Simulation summary

Formula & Symmetry & Method & Result \\
\hline
La$_{2}$Tc$_{2}$O$_{7}$ & Fd$\bar{3}$m & r2SCAN & electron density of states mass 3.1 m_e; effective density of conduction states at 300 K 1.4e+20 per cm³; distance to the next conduction band of its spin 0.00 eV; hole mass 4.0 m_e; hole density of states mass 3.6 m_e; effective density of valence states at 300 K 1.7e+20 per cm³ \\
CsK(H6TeO6)(SO4) & P21/c & r2SCAN & energy above hull 0.0 meV/atom; cohesive energy 3.86 eV/atom; density 3.28 g/cm³; formation energy with spin-orbit coupling -1.394 eV/atom \\